Calculated properties

[DFT (LDA)] Ti2CrIr2CuGa2 in P-4m2 (remark: another spin order may be lower): magnetic moment = 0.96 μB/formula unit
[r2SCAN+U] Co2IrO4 in C2/m: magnetic moment = 1.00 μB/formula unit
[r2SCAN+rVV10] Mn₂CrSe₆ in C2/m, #12: total spin moment per formula unit = 8.24 μB
[DFT-HSE06] scheelite SrWO₄: magnetic moment = 0.00 μB/formula unit
[DFT-HSE06] CrPt₂Ag in P4/mmm, #123: total spin moment per formula unit = 0.00 μB
[LAK] CsGdHgSe3 in Cmcm (remark: in its own antiferromagnetic order): total spin moment per formula unit = 0.00 μB
[BEEF-vdW] MnCo₃Ni₁₂ in P4/mmm, #123 (remark: another spin order may be lower): net magnetic moment = 16.06 μB per formula unit
[DFT-r2SCAN] VNbO₄ in I4̄m2, #119 (remark: another spin order may be lower): net magnetic moment = 1.98 μB/formula unit
[DFT-r2SCAN] Y₃MnNi₈ in R3m, #160: net magnetic moment per formula unit = 5.12 μB
[DFT-r2SCAN] CdGaON in Pca2₁, #29: net magnetic moment = 0.00 μB per formula unit
[revTPSS] FeSi-type PdGa: net moment = 0.00 μB per formula unit
[DFT-r2SCAN] Tl₂Ba₂Ca₂Cu₃O₁₀ (Tl-2223): net magnetic moment = 0.00 μB/formula unit
[DFT-r2SCAN] Zr₃Au₂Zn₇ in R3̄m, #166: magnetic moment = 2.35 μB per formula unit
[r2SCAN+rVV10] Ca₂La₃Si₃ in P6₃/mcm, #193: net moment = 0.00 μB/formula unit
[DFT-r2SCAN] RbHfAsSe in Pmmn, #59: magnetic moment = 0.00 μB/formula unit
[r2SCAN+rVV10] BiTaS₂ in P6₃/mmc, #194: net moment per formula unit = 0.00 μB